Formula	Space group	Functional	Result
CaY5As4	R-3m	DFT-r2SCAN	density 4.57 g/cm³; cohesive energy 4.82 eV/atom
AgTcO3	Pm-3m	DFT-r2SCAN	net magnetic moment 0.00 μB per atom